NiAgKF6 (F-43m, #216) was studied in r2SCAN+U, where its cell volume (36 atoms) equals 523.4 Å³.

ZnTe (P6_3/mmc, #194) was studied in r2SCAN+SOC, where its unit-cell volume equals 94.93 Å³, its number of atoms in the cell equals 4 and its volume per atom equals 23.73 Å³.

Within DFT (PBEsol), AgErS2 (R-3m) is found to have a volume of the unit cell (hexagonal axes) of 238.5 Å³ and a number of atoms in the cell of 12.

fcc Co was studied in vdW-DF, where its conventional cell volume (4 atoms) equals 45.55 Å³ and its volume per atom equals 11.39 Å³.